SrRuSbO6 (P312)
functional: r²SCAN
molar heat capacity at constant volume at 50 K: 28.8 J/(mol K)
molar heat capacity at constant volume at 100 K: 69.3 J/(mol K)
molar heat capacity at constant volume at 200 K: 131.4 J/(mol K)
molar heat capacity at constant volume at 298 K: 168.3 J/(mol K)
molar heat capacity at constant volume at 600 K: 207.0 J/(mol K)
molar heat capacity at constant volume at 1000 K: 217.8 J/(mol K)

Ca-Y-Pd compound CaYPd6 (P4/mmm)
functional: r²SCAN
E_hull: 27 meV atom⁻¹
cohesive energy per atom: 4.55 eV/atom
density of states at the Fermi level: 0.65 per eV per atom
band value of the electronic specific heat coefficient: 12.32 mJ/(mol K²)
density ρ: 9.28 g/cc